First-principles data

At the r²SCAN level, Rb2HgSiS4 in I-42m shows a volume of the conventional unit cell (16 atoms) of 427.0 Å³ and a volume per atom of 26.69 Å³.
At the TM level, orthorhombic Ti₂ZrHfN₄ in Cmmm shows a unit cell volume (16 atoms) of 172.4 Å³ and a volume per atom of 10.77 Å³.
At the r²SCAN level, Nb2NiSi2 in Immm shows a unit-cell volume (10 atoms) of 141.3 Å³ and a volume per atom of 14.13 Å³.
According to r²SCAN, tetragonal MoCaBa₂O₆ in I4/m has a volume of the conventional unit cell (20 atoms) of 295.2 Å³.
At the GGA-PBEsol level, trigonal Sn₂Ti₆O in P-3m1 shows a cell volume of 140.8 Å³ and a number of formula units Z of 1.
According to GGA-PBE, monoclinic BaNCSCl in P2₁/m has a unit cell volume of 242.7 Å³ and a number of atoms in the cell of 10.
At the GGA-PBEsol level, CdZnO2 in P3m1 shows a conventional cell volume of 55.75 Å³ and a number of formula units Z of 1.
At the r²SCAN level, HfTiMoN3 in Pm shows a unit cell volume (Z = 2) of 126.3 Å³ and a volume per atom of 10.52 Å³.